DFT results

PuI2Cl (#71) by r²SCAN+rVV10 -> volume 40.1 Å³ per atom
YSc2AlN4 (#166), at 6 gigapascals by DFT-PBEsol -> computed band gap 0.00 eV
AgFe(SeO4)2 (#12) by hybrid DFT (HSE06) -> computed least direct gap 2.47 eV
Sr2Mn2O4Se (Pnma), at 600 K by DFT (r2SCAN) -> cubic forces at classical thermal displacements percent of harmonic 24, four phonon percent of heat carrying phonons scattering 12, tunnelling percent of conductivity 22